DFT results

MnInO3 (space group P63/mmc); r2SCAN; unit cell volume (Z = 2) 115.4 Å³; volume per atom 11.54 Å³
cubic BaF2 (space group Fm-3m); SevenNet-0 (machine-learned potential); cell volume V (Z = 4) 247.0 Å³
CdZnSeTe (space group P3m1); SCAN+rVV10; volume of the unit cell 224.9 Å³; number of formula units Z 2
AlBP2 (space group P-4m2); PBE; unit cell volume (Z = 1) 64.17 Å³
SrH2BrF8 (space group P-1); r2SCAN; volume of the conventional unit cell (Z = 1) 161.3 Å³; volume per atom 13.44 Å³
α-ZrNI (space group Pmmn); PBE+D3(BJ); unit cell volume (Z = 2) 143.4 Å³
NbPtGa (space group F-43m); PET-OMAD-S (machine-learned potential); cell volume V (12 atoms) 216.3 Å³; volume per atom 18.03 Å³
ordered Mg0.75Hg0.25Te (space group I-42m); r2SCAN+rVV10; cell volume V 538.9 Å³; number of atoms in the cell 16
CoAgSn6 (space group R-3); HSE06; unit cell volume (hexagonal axes) 579.3 Å³; number of atoms in the cell 24
MnNiAl2 (space group P4/mmm); HSE12 (remark: doubtful); unit cell volume 55.09 Å³; number of atoms in the cell 4
AuInHfF6 (space group P-1); r2SCAN; unit cell volume 1012 Å³; number of formula units Z 8
La2MnH7 (space group P3m1); PBE; volume of the unit cell 128.1 Å³; number of atoms in the cell 10; volume per atom 12.81 Å³
Li3TaSe4 (space group P-43m); r2SCAN+rVV10; cell volume V (Z = 1) 236.4 Å³
CaYAsS (space group P4/mmm); rev-vdW-DF2; volume of the conventional unit cell 95.16 Å³; number of formula units Z 1
Mo5Al (space group P2/m); r2SCAN; unit cell volume 92.57 Å³; number of formula units Z 1
B2O3 (space group Aea2); r2SCAN; volume of the conventional unit cell 146.8 Å³; number of formula units Z 4; volume per atom 7.340 Å³
Sr5Pb3 (space group I4/mmm); r2SCAN; unit cell volume (Z = 2) 585.3 Å³
ordered CdS0.5Se0.5 (space group R-3m); PBE; unit cell volume (hexagonal axes, 12 atoms) 270.6 Å³; volume per atom 22.55 Å³
Sr2Sn4Sb3As (space group Cm); PET-OMAD-S (machine-learned potential); cell volume V 607.2 Å³; number of formula units Z 2; volume per atom 30.36 Å³
AgCu2Sn (space group Pm); r2SCAN; volume of the conventional unit cell 126.2 Å³; number of atoms in the cell 8
LiInI4 (space group I-4); r2SCAN+rVV10; unit cell volume (12 atoms) 477.7 Å³
SnCSi6 (space group Pm); GFN1-xTB (tight binding); conventional cell volume (8 atoms) 159.8 Å³
Zr6AgIn (space group Pm-3); HSE06; conventional cell volume 174.7 Å³; number of formula units Z 1; volume per atom 21.83 Å³
ScAu2Si2 (space group I4/mmm); SevenNet-l3i5 (machine-learned potential); cell volume (Z = 2) 181.4 Å³; volume per atom 18.14 Å³